Simulation summary

crystal & space group & theory & real part ε1 of the complex permittivity for 633 nm light & imaginary part of the dielectric constant at a wavelength of 633 nm \\
\hline
Y2CoGe & Amm2 & r2SCAN & 2.2 & 17 \\
CaGa₂Al & Pnma & r2SCAN & 10 & 23 \\
Ba₅SnGe₂ & I4/mcm & r2SCAN & 6.4 & 14 \\
Mg₈Ag₂In & Imm2 & r2SCAN & -28 & 21 \\
ScZrPSe & R3m & r2SCAN & 1.5 & 9.0 \\
Mg6PdAg2 & P-3m1 & r2SCAN & -23 & 24 \\
Hf₃Pd₄Zn₄ & Immm & r2SCAN & -6.0 & 16 \\
Ca2Ag3InAl4 & P-4m2 & r2SCAN & -3.8 & 14 \\